Calculated properties

Crystal & Space group & System & Method & Remark & Result \\
\hline
CuIn$_{3}$Sb$_{2}$Te$_{2}$ & #115 & temperature: 300 & Boltzmann equation in PET-MAD, on a structure that the potential relaxed and DFT didn't & - & relative coherence contribution to the lattice thermal conductivity at 300 K (BTE, machine-learned potential) 0.96 %; τ$_{4ph}$⁻¹/τ$_{tot}$⁻¹ for heat-carrying phonons at T = 300 K (machine-learned potential, Boltzmann equation) 17.0 %; phonon mean-free-path at a normalised accumulated thermal conductivity of 0.5 at 300 K (Peierls–Boltzmann equation, ML interatomic potential) 128.2 nm; lattice contribution to the a-axis thermal conductivity at 300 K (MLFF + BTE) 8.77 W m⁻¹ K⁻¹; bb component of the lattice thermal conductivity tensor at 300 K (BTE with MLIP force constants) 8.77 W m⁻¹ K⁻¹; lattice thermal conductivity κ$_{L}$ in the c direction at 300 K from the phonon BTE with a machine learning interatomic potential 7.29 W m⁻¹ K⁻¹ \\
Na$_{2}$Te$_{3}$Th & #12 & - & HSE & - & computed minimum vertical gap between the valence and conduction bands 2.28 eV; bandgap calculated with spin–orbit coupling (SOC) 2.04 eV; computed lowest direct energy gap with spin–orbit effects 2.17 eV \\
Al$_{3}$Au$_{4}$Sc & #166 & - & r²SCAN & - & worst-axis resistivity scaling figure of merit ρ$_{0}$ × λ 12.5 ×10⁻¹⁶ Ω m² \\
1L-ZrS$_{2}$/1L-SnSe$_{2}$ & - & - & HSE06 with r²SCAN's spin-orbit shift & - & computed bandgap of SnSe$_{2}$ 1.452 eV; computed bandgap of ZrS$_{2}$ 1.981 eV \\
Cl$_{2}$La$_{2}$O$_{6}$SSe & #6 & - & LDA & - & mean atomic volume 21.9 Å³ per atom \\
ordered AlAs$_{0.6}$Sb$_{0.4}$ & #44 & - & r²SCAN & - & mean atomic volume 25.3 Å³ per atom \\
B$_{5}$Ca$_{3}$ClH$_{2}$Na$_{2}$O$_{18}$S$_{2}$ & #15 & - & r²SCAN & - & first-neighbor distance r(H–O) 0.97 Å; first-neighbor distance r(B–O) 1.36 Å; first-neighbor distance r(S–O) 1.46 Å; first-neighbor distance r(H–Cl) 2.20 Å; first-neighbor distance r(Ca–O) 2.36 Å; first-neighbor distance r(Na–O) 2.38 Å \\
H$_{4}$KNaRb$_{2}$ & #65 & - & BEEF-vdW & - & mean atomic volume 24.2 Å³ per atom \\
Al$_{2}$ScZn & #216 & constrained to the Mg$_{2}$ScZn lattice & vdW-DF3-opt2 & doubtful & electronic density of states near the Fermi level (within about 0.2 eV) 0.742 states/eV per atom; mean carrier speed at the Fermi energy 5.828 10⁵ m/s \\
CuGa$_{5}$Ti$_{6}$ & #65 & - & r²SCAN & - & Ti 3d PDOS at E$_{F}$ (states/eV/Ti atom) 0.99; Cu 3d PDOS at E$_{F}$ (states/eV/Cu atom) 0.16; Ga 4s PDOS at E$_{F}$ (states/eV/Ga atom) 0.009; Ga 4p PDOS at E$_{F}$ (states/eV/Ga atom) 0.19 \\
In$_{3}$MgTi$_{2}$ & #123 & - & r²SCAN & - & CIE L* 79; redness (a*) 0.00; color parameter b* -2; CIELAB chroma 2 \\
Ge$_{2}$Se$_{8}$SiSn & #81 & - & PET-OMat-S (machine-learned potential) & without LO-TO splitting & highest-frequency Γ mode without LO–TO splitting 418 cm^-1 \\